formula & symmetry & case & method & remark & result \\
\hline
TiCuAg & P4/nmm, No. 129 & - & DFT-r2SCAN & - & imaginary part of the interband dielectric function at 3 eV 12; imaginary part of the interband dielectric function at 5 eV 6.1 \\
MgCdZn4Se6 & P3m1 & - & DFT-PBEsol & - & θD from elastic constants 240.4 K \\
amorphous Si₄₂.₈₆N₅₇.₁₄ & - & C_N defect, mean across sites & DFT-HSE06 & this method failed its lab check in oxides; a learned potential made the glass & Anderson effective correlation energy U for the 0 charge state -0.22 eV \\
MAX-phase Zr₂InN(0001) on a hexagonal magnesium(0001) substrate & - & - & r2SCAN+rVV10 & - & work of separation (WoS) 2.51 J/m2; shortest interfacial contact distance 2.94 Å; contact potential Vc 0.709 eV \\
YInTe₂ & P3m1, No. 156 & - & r2SCAN+rVV10 & - & ab-plane effective electron mass 0.95 m0; electron effective mass along c 1.8 m0 \\
ScGaAl₂O₆ & C2/c, No. 15 & electrons & HSE06 + spin-orbit coupling & - & thermoelectric power at 600 K and a carrier density of 1e+18 cm⁻³ -475 uV/K; thermoelectric power at 600 K and a carrier density of 1e+19 cm⁻³ -281 uV/K; thermoelectric power at 600 K and a carrier density of 1e+20 cm⁻³ -117 uV/K; thermoelectric power at 600 K and a carrier density of 1e+21 cm⁻³ -56 uV/K \\
InGaAs₂ & - & diffusion of interstitial Ru, ordered zinc-blende, q = +1, unpaired electrons: 1 & RPA+ on r2SCAN's orbitals & The search reached its limit of time before it had tried every likely hop, so a lower path is likelier than usual; r2SCAN's gap at that k-point is only 0.45 eV in one structure, and the RPA is unsure at small gaps & E_mig (within the (0 0 1) plane) 0.60 eV \\
Fe₂GaAl & I4/mmm, No. 139 & - & DFT-r2SCAN & - & average Bader volume per Fe atom 14.5 Å³; average Bader volume per Ga atom 14.6 Å³; average Bader volume per Al atom 7.8 Å³ \\
BaCoP₂O₇ & P1̄, No. 2 & at T = 600 K & r2SCAN+U & - & lattice thermal conductivity 1.2 W/(m K); lattice thermal conductivity without isotope scattering 1.2 W/(m K); phonon thermal conductivity for a grain size of 100 nm 1.1 W/(m K); lattice contribution to the thermal diffusivity 0.43 mm²/s; isochoric heat capacity per unit volume 2.74 MJ/(m³ K); heat-capacity-weighted anharmonic linewidth-to-frequency ratio in percent 5.5 \\
GeSiO4 & P3121 & V on Ge's site & r2SCAN with HSE06 band edges & - & ZPL for capture of a valence-band hole (initial charge state 0) 3.44 eV; dFC (hole capture, initial charge state 0) 1.09 eV; average phonon energy for hole capture in charge state 0 108 meV; S (Huang–Rhys, lower bound) for h⁺ capture at q = 0 10.1; classical barrier ΔEb for non-radiative hole capture in the 0 charge state 1.27 eV; emission maximum assuming radiative hole capture by a center of charge 0 2.36 eV \\
NbAl & P21/m & - & DFT-r2SCAN & - & DOS at EF 0.50 per eV per atom \\
K₃Ce₂YSe₆ & C2/m, No. 12 & - & r2SCAN+rVV10 & - & shortest Y–Se bond length 2.90 Å; shortest Ce–Se bond length 2.98 Å; shortest K–Se bond length 3.28 Å \\